- HgCl$_{2}$ [Pnma]: r2SCANh conventional cell volume 339.5 Å³, number of formula units Z 4
- PbIrPAs [P3m1]: GGA-PBEsol conventional cell volume (4 atoms) 95.32 Å³